Calculated properties

| Compound | Symmetry | System | Theory | Remark | Mean electron effective mass [m_e] | measured |
|---|---|---|---|---|---|---|
| 3C-silicon carbide | - | +1.8% shear strain between [001] and [110] | DFT (PBE) | doubtful | 0.29 | unstrained SiC (zincblende, F-43m): electron mass 0.31 m_e |
| ordered GeSn0.5Si1.5N4 | Cm | - | DFT (PBE) | - | 0.33 | - |
| cubic rubidium telluride | - | - | DFT (r2SCAN) | - | 0.32 | - |
| B4P3N | P-43m | - | DFT (PBE) | - | 0.47 | - |